{"formula": "IrSbTe4", "sg": "P-1", "xc": "r2SCAN+rVV10", "formation energy from the elements [eV atom⁻¹]": -0.1}